First-principles data

With HSE03, we obtain for a (010)-oriented surface of Ge3Mn2PdSc3 (Amm2, No. 38) (22.5 Å slab) (remark: not the ground state; doubtful: it includes the strain energy of another functional's geometry) a surface formation energy of 1.6 J/m2.

Calculations on a (10-11)-oriented surface of Bi5OPb15Tl7 (R3m, No. 160) with r²SCAN+rVV10 yield a surface formation energy of 0.4 J/m2.

With r²SCAN, we obtain for a (30-31)-oriented surface of LiNi6Si4 (P-6m2, No. 187) (spin polarization neglected) a surface formation energy of 1.6 J/m2.

Calculations on a (210)-oriented surface of In2SbSe (P4/mmm, No. 123) with GGA-PBEsol yield a surface formation energy of 0.4 J/m2.

With r²SCAN, we obtain for a (010)-oriented surface of β-magnesium molybdate (2 O (out of 6 O) termination above Mg, a half-occupied layer of Mo, 4 O (out of 6 O) and Mg2Mo2O4) a surface formation energy of 0.5 J/m2.

Calculations on the (11-20) surface of delafossite AgFeO2 (R-3m) (ending in AgFeO2 over AgFeO2) with r²SCAN+U yield a surface formation energy of 1.0 J/m2.

Calculations on a (21-31)-oriented surface of Ni2Sc3 (R-3, No. 148) (spin polarization neglected) with r²SCAN yield a surface formation energy of 1.4 J/m2.

With optB88-vdW, we obtain for a (101)-oriented surface of Ga5PtRh4 (P4/mmm, No. 123) (8.6 Å slab) (remark: doubtful: it includes the strain energy of another functional's geometry) a surface formation energy of 1.9 J/m2.

With r²SCAN, we obtain for a (100)-oriented surface of N14O8Si15 (Cc, No. 9) (remark: may be polar) a surface formation energy of 2.4 J/m2.

With r²SCAN, we obtain for a (101)-oriented surface of HfMgN4Ta2 (Pmma, No. 51) a surface formation energy of 2.4 J/m2.

Calculations on the (111) surface of Co2TaGa (Fm-3m) with r²SCAN yield a surface formation energy of 2.8 J/m2.

With r²SCAN, we obtain for a (01-12)-oriented surface of Cu3O2 (R-3m, No. 166) a surface formation energy of 0.5 J/m2.

With r²SCAN, we obtain for the (121) surface of Mg4In (I4/m) a surface formation energy of 0.6 J/m2.

Calculations on a (111)-oriented surface of Cu6GaGe (P4/mmm, No. 123) with r²SCAN yield a surface formation energy of 1.3 J/m2.

With r²SCAN, we obtain for the (111) surface of Tb3Tl5 (Cmcm) (ending in Tb over Tb and 2 Tl) a surface formation energy of 0.8 J/m2.

Calculations on a (001)-oriented surface of AgClCs2 (Cmcm, No. 63) (14.6 Å slab) with MACE-MPA-0 (machine-learned potential) yield a surface formation energy of 0.2 J/m2.

With r²SCAN+rVV10, we obtain for a (112)-oriented surface of Al2GaV (I4/mmm, No. 139) a surface formation energy of 1.8 J/m2.

Calculations on a (110)-oriented surface of Fe2Ni3 (C2/m, No. 12) with r²SCAN yield a surface formation energy of 2.5 J/m2.

With SOGGA, we obtain for a (100)-oriented surface of Ge2IrTi2 (P4/mnc, No. 128) (6.4 Å slab) (remark: doubtful: it includes the strain energy of another functional's geometry) a surface formation energy of 1.9 J/m2.

Calculations on a (111)-oriented surface of Cu5Sn2Te7 (C2, No. 5) with RPBE yield a surface formation energy of 0.2 J/m2.

With r²SCAN+rVV10, we obtain for the (101) surface of Y5Ag (P4/mmm) (13.6 Å film) (remark: doubtful: it includes the strain energy of another functional's geometry) a surface formation energy of 1.3 J/m2.

Calculations on a (10-11)-oriented surface of ζ-C3V4 (5.0 Å slab) with GGA-PBEsol yield a surface formation energy of 3.8 J/m2.

Calculations on a (102)-oriented surface of Mg2N4SiSn (I-42m, No. 121) with r²SCAN yield a surface formation energy of 1.9 J/m2.

With DFT-LDA, we obtain for a (010)-oriented surface of Cs2I5Li3 (C2/m, No. 12) (7.0 Å slab) (remark: doubtful: it includes the strain energy of another functional's geometry) a surface formation energy of 0.3 J/m2.